Simulation summary

compound & symmetry & functional & result \\
\hline
CuAuGa & P4$_2$/mmc, #131 & r2SCAN meta-GGA & energy above hull 79 meV/atom; cohesive energy 3.46 eV/atom; states at Fermi level 0.28 per eV per atom; unenhanced Sommerfeld coefficient 1.95 mJ/(mol K²); density 10.65 g/cm³; formation energy with spin-orbit coupling -0.080 eV/atom \\
CsLiPaTe4 & P21/m & r2SCAN+rVV10 & energy above hull 56 meV/atom; cohesive energy 3.79 eV/atom; states at Fermi level 0.16 per eV per atom; unenhanced Sommerfeld coefficient 2.66 mJ/(mol K²); density 6.17 g/cm³; formation energy with spin-orbit coupling -1.052 eV/atom \\
Ba2Pt6SnP & C2/m & r2SCAN meta-GGA & energy above hull 47 meV/atom; cohesive energy 5.27 eV/atom; states at Fermi level 0.32 per eV per atom; unenhanced Sommerfeld coefficient 7.5 mJ/(mol K²); density 11.92 g/cm³; formation energy with spin-orbit coupling -0.742 eV/atom \\
Au$_7$GaGe$_2$ & Cmmm, #65 & r2SCAN meta-GGA & energy above hull 61 meV/atom; cohesive energy 3.44 eV/atom; states at Fermi level 0.33 per eV per atom; unenhanced Sommerfeld coefficient 7.7 mJ/(mol K²); density 13.56 g/cm³; formation energy with spin-orbit coupling 0.012 eV/atom \\
In$_2$SnTe$_2$ & C2/m, #12 & r2SCAN+rVV10 & energy above hull 167 meV/atom; cohesive energy 2.94 eV/atom; states at Fermi level 0.019 per eV per atom; unenhanced Sommerfeld coefficient 0.20 mJ/(mol K²); density 6.09 g/cm³; formation energy with spin-orbit coupling -0.175 eV/atom \\
Ti$_2$Co$_4$Ga$_3$ & P-3m1, #164 & r2SCAN meta-GGA & energy above hull 80 meV/atom; cohesive energy 4.48 eV/atom; states at Fermi level 0.35 per eV per atom; unenhanced Sommerfeld coefficient 7.38 mJ/(mol K²); density 7.79 g/cm³ \\
LaPd4Te2 & P42/mnm & r2SCAN meta-GGA & energy above hull 0.0 meV/atom; cohesive energy 4.36 eV/atom; states at Fermi level 0.55 per eV per atom; unenhanced Sommerfeld coefficient 9.10 mJ/(mol K²); density 9.59 g/cm³; formation energy with spin-orbit coupling -0.795 eV/atom \\
Cs3Dy2US6 & C2/m & r2SCAN+rVV10 & energy above hull 7 meV/atom; states at Fermi level 0.14 per eV per atom; unenhanced Sommerfeld coefficient 4.0 mJ/(mol K²); density 5.47 g/cm³; net moment without 4f moments 3 μB per formula unit; formation energy with spin-orbit coupling -2.012 eV/atom \\
Ba$_6$NiPt$_2$ & C2/m, #12 & r2SCAN+rVV10 & energy above hull 69 meV/atom; cohesive energy 3.80 eV/atom; states at Fermi level 0.46 per eV per atom; unenhanced Sommerfeld coefficient 9.81 mJ/(mol K²); density 5.40 g/cm³; formation energy with spin-orbit coupling -0.373 eV/atom \\
Zr$_2$NiAl$_3$ & P6$_3$/mmc, #194 & r2SCAN meta-GGA & energy above hull 9 meV/atom; cohesive energy 5.10 eV/atom; states at Fermi level 0.60 per eV per atom; unenhanced Sommerfeld coefficient 8.52 mJ/(mol K²); density 5.38 g/cm³ \\
Mg$_4$Ni$_2$GaAl & P-6m2, #187 & r2SCAN meta-GGA & energy above hull 74 meV/atom; cohesive energy 3.06 eV/atom; states at Fermi level 0.32 per eV per atom; unenhanced Sommerfeld coefficient 5.92 mJ/(mol K²); density 3.90 g/cm³ \\
ScMg$_2$ZrCu$_2$Au$_2$ & P-4m2, #115 & r2SCAN meta-GGA & energy above hull 29 meV/atom; cohesive energy 3.93 eV/atom; states at Fermi level 0.59 per eV per atom; unenhanced Sommerfeld coefficient 11.20 mJ/(mol K²); density 8.44 g/cm³; formation energy with spin-orbit coupling -0.475 eV/atom \\
BiGaSbO$_6$ & P-31c, #163 & r2SCAN meta-GGA & energy above hull 72 meV/atom; cohesive energy 4.27 eV/atom; states at Fermi level 0.23 per eV per atom; unenhanced Sommerfeld coefficient 4.86 mJ/(mol K²); density 7.46 g/cm³; formation energy with spin-orbit coupling -1.456 eV/atom \\
Cr2Rh3Zn & Pmmm & r2SCAN meta-GGA & energy above hull 37 meV/atom; cohesive energy 4.36 eV/atom; states at Fermi level 0.83 per eV per atom; unenhanced Sommerfeld coefficient 11.70 mJ/(mol K²); density 9.79 g/cm³ \\
CrAu$_{14}$Zn & Amm2, #38 & r2SCAN meta-GGA & energy above hull 30 meV/atom; cohesive energy 3.34 eV/atom; states at Fermi level 0.31 per eV per atom; unenhanced Sommerfeld coefficient 11.5 mJ/(mol K²); density 17.29 g/cm³; formation energy with spin-orbit coupling -0.036 eV/atom \\
LaNiGaAl & R3m & r2SCAN meta-GGA & energy above hull 115 meV/atom; cohesive energy 4.32 eV/atom; states at Fermi level 0.68 per eV per atom; unenhanced Sommerfeld coefficient 6.36 mJ/(mol K²); density 6.02 g/cm³ \\
Pt$_2$Cu & Pnma, #62 & r2SCAN meta-GGA & energy above hull 27 meV/atom; cohesive energy 5.21 eV/atom; states at Fermi level 0.75 per eV per atom; unenhanced Sommerfeld coefficient 5.34 mJ/(mol K²); density 17.67 g/cm³; formation energy with spin-orbit coupling -0.119 eV/atom \\
ScNb2Pd9 & P4/mmm & r2SCAN meta-GGA & energy above hull 60 meV/atom; cohesive energy 5.02 eV/atom; states at Fermi level 0.64 per eV per atom; unenhanced Sommerfeld coefficient 18.0 mJ/(mol K²); density 10.66 g/cm³ \\
FePt$_6$Sn & P4/mmm, #123 & r2SCAN meta-GGA & energy above hull 8 meV/atom; cohesive energy 5.59 eV/atom; states at Fermi level 0.49 per eV per atom; unenhanced Sommerfeld coefficient 9.28 mJ/(mol K²); density 18.02 g/cm³; formation energy with spin-orbit coupling -0.308 eV/atom \\
NbV$_2$W$_3$Mo$_6$ & Cmmm, #65 & r2SCAN meta-GGA & energy above hull 51 meV/atom; cohesive energy 6.18 eV/atom; states at Fermi level 0.42 per eV per atom; unenhanced Sommerfeld coefficient 12.0 mJ/(mol K²); density 11.81 g/cm³; formation energy with spin-orbit coupling -0.054 eV/atom \\
MgInGa & F-43m, #216 & r2SCAN meta-GGA & energy above hull 0.0 meV/atom; cohesive energy 2.46 eV/atom; states at Fermi level 0.20 per eV per atom; unenhanced Sommerfeld coefficient 1.41 mJ/(mol K²); density 5.12 g/cm³ \\
CoNiGe & Pnma & r2SCAN meta-GGA & energy above hull 68 meV/atom; cohesive energy 4.53 eV/atom; states at Fermi level 0.55 per eV per atom; unenhanced Sommerfeld coefficient 3.90 mJ/(mol K²); density 9.17 g/cm³ \\
VPd14Pt & P4/mmm & r2SCAN meta-GGA & energy above hull 16 meV/atom; cohesive energy 4.33 eV/atom; states at Fermi level 1.22 per eV per atom; unenhanced Sommerfeld coefficient 46.1 mJ/(mol K²); density 12.13 g/cm³; formation energy with spin-orbit coupling -0.098 eV/atom \\
HfNiCuAl & F-43m, #216 & r2SCAN meta-GGA & energy above hull 12 meV/atom; cohesive energy 5.14 eV/atom; states at Fermi level 0.38 per eV per atom; unenhanced Sommerfeld coefficient 3.64 mJ/(mol K²); density 9.60 g/cm³; formation energy with spin-orbit coupling -0.512 eV/atom \\
Bi$_3$Sb$_2$Te$_2$ & C2/m, #12 & r2SCAN+rVV10 & energy above hull 100 meV/atom; cohesive energy 2.64 eV/atom; states at Fermi level 0.25 per eV per atom; unenhanced Sommerfeld coefficient 4.13 mJ/(mol K²); density 7.68 g/cm³; formation energy with spin-orbit coupling 0.003 eV/atom \\
MnPd$_4$Sb & C2/m, #12 & r2SCAN meta-GGA & energy above hull 66 meV/atom; cohesive energy 4.11 eV/atom; states at Fermi level 0.44 per eV per atom; unenhanced Sommerfeld coefficient 6.18 mJ/(mol K²); density 10.54 g/cm³; formation energy with spin-orbit coupling -0.403 eV/atom \\
Mn13Ga9 & C2/m & r2SCAN meta-GGA & energy above hull 35 meV/atom; cohesive energy 3.25 eV/atom; states at Fermi level 0.65 per eV per atom; unenhanced Sommerfeld coefficient 33.4 mJ/(mol K²); density 6.86 g/cm³ \\
Sr$_2$ScPt$_3$Ge$_4$ & P-4m2, #115 & r2SCAN meta-GGA & energy above hull 100 meV/atom; cohesive energy 4.88 eV/atom; states at Fermi level 0.46 per eV per atom; unenhanced Sommerfeld coefficient 10.8 mJ/(mol K²); density 8.86 g/cm³; formation energy with spin-orbit coupling -0.849 eV/atom \\
Zr$_2$MoRh & Fm-3m, #225 & r2SCAN meta-GGA & energy above hull 40 meV/atom; cohesive energy 6.06 eV/atom; states at Fermi level 0.74 per eV per atom; unenhanced Sommerfeld coefficient 7.04 mJ/(mol K²); density 8.86 g/cm³ \\
ordered Hf$_{0.25}$Ti$_{0.75}$As & P3m1, #156 & r2SCAN meta-GGA & energy above hull 2 meV/atom; cohesive energy 5.07 eV/atom; states at Fermi level 0.43 per eV per atom; unenhanced Sommerfeld coefficient 2.04 mJ/(mol K²); density 7.20 g/cm³; formation energy with spin-orbit coupling -1.081 eV/atom \\
Pd$_3$Pt$_4$Al$_2$ & C2/m, #12 & r2SCAN meta-GGA & energy above hull 54 meV/atom; cohesive energy 5.28 eV/atom; states at Fermi level 0.55 per eV per atom; unenhanced Sommerfeld coefficient 11.70 mJ/(mol K²); density 14.44 g/cm³; formation energy with spin-orbit coupling -0.569 eV/atom \\
VRuAs & Pnma, #62 & r2SCAN meta-GGA & energy above hull 18 meV/atom; cohesive energy 5.06 eV/atom; states at Fermi level 0.14 per eV per atom; unenhanced Sommerfeld coefficient 1.02 mJ/(mol K²); density 8.60 g/cm³ \\